According to r2SCAN, SrHfTaIr₂ (space group I4̄m2) has a reflectivity (450 nm) of 40 %, a reflectivity (550 nm) of 40 %, a reflectivity (633 nm) of 45 % and a reflectivity (650 nm) of 46 %.
According to r2SCAN+U, WOF3 (space group P212121) has a magnetic moment per atom of 0.00 μB/atom.
According to r2SCAN, CdTa₂N₄ (space group Fd3̄m) has a magnetic moment per atom of 0.00 μB/atom.
At the HSE06 with spin–orbit coupling level, RbAuTe (space group Pmma) shows an undoped Seebeck coefficient at 900 K in the density-of-states scattering model of -675 uV/K.
At the r2SCAN+rVV10 level, KNa₂NpI₆ (space group R3) shows a theoretical minimum direct energy gap of 1.89 eV and a theoretical band gap including spin-orbit coupling of 1.83 eV.
At the r2SCAN level, Sr₃CaCu₄O₈ (space group Pmmm) shows an elastic constant C11 of 182 GPa, an elastic constant C12 of 46.4 GPa, an elastic constant C13 of 45.1 GPa, an elastic constant C22 of 279 GPa, an elastic constant C23 of 136 GPa and an elastic constant C33 of 283 GPa.
At the PBEsol+SOC level, KNdO2 (space group R-3m) (+1.5% biaxial strain in the (10-10) plane) shows a magnetic moment per atom of 0.74 μB/atom.
At the r2SCAN+rVV10 level, C40H28MnN2O6 (space group P-1) shows a magnitude of C_Q(Mn) of 45.9 MHz and a position of the highest-frequency peak in the manganese NQR spectrum of 13.6 MHz.
At the r2SCAN+rVV10 level, Hf2SnS4Se2 (space group P3m1) (at 2 GPa) shows a harmonic average of the effective mass of holes over crystal directions of 0.335 mₑ.
According to r2SCAN, Be₄ZrTi (space group Immm) (+1% biaxial strain in the (001) plane, other dimensions held) has an avg. NN distance r_NN of 2.317 Å, a shortest Ti–neighbor distance in the first coordination shell of 2.594 Å and a longest Ti bond length in the first coordination shell of 3.097 Å.
Measurements on unstrained BN (cubic, F-43m) find a thermal conductivity of 6 W/(cm K) (polycrystal). Measurements on unstrained BN (hexagonal, P63/mmc) find a thermal conductivity of 400 W/(m K) (in the basal plane). According to r2SCAN+rVV10, r-BN (space group R3m) (-1% uniaxial strain along [11-20]) has a lowest optical-branch frequency at the BZ center (negative for an imaginary mode) of 759.9 cm^-1, a lattice thermal conductivity at 300 K, averaged over x, y and z of 208.3 W/m-K, a lattice thermal conductivity perpendicular to the c axis at 300 K of 308.1 W/m-K and a lattice thermal conductivity (κ_xx + κ_yy + κ_zz)/3 at 300 K with one isotope per element of 270.0 W/m-K.
At the r2SCAN shifted to the HSE06 gap level, GeNb₂O₆ (space group R3m) shows an ordinary refractive index at 589 nm of 2.33 and a c-axis refractive index at 589 nm of 2.42.
At the r2SCAN+rVV10 shifted to the HSE06 gap level, Ba₂ZnTeS₅ (space group Cmc2₁) shows a long-wavelength refractive index of 2.81, a clamped-ion dielectric permittivity ε(∞) of 7.90, an index of refraction n for 589 nm light of 3.23, a Δn(λ → ∞) of 0.265, a refractive-index anisotropy at 589 nm of 0.558 and an absorption threshold for vertical transitions at α = 1 μm⁻¹ of 1.79 eV.
According to r2SCAN, SrMg3S4 (space group P4/mmm) has a formation energy per atom of -1.74 eV per atom.
At the PET-OMAD-S (machine-learned potential) level, In₄Al₂PBi₅ (space group P3m1) (remark: without LO-TO splitting) shows an ω_max(Γ) of 291 cm^-1.
At the r2SCAN+rVV10 with HSE06 band edges level, Fm-3m PtIn2(111) on Pnma InSbS3(001) (remark: this method failed a lab check: a barrier's change between two metals on one substrate) shows an n-type SBH of 0.0752 eV and a p-type SBH of 2.08 eV.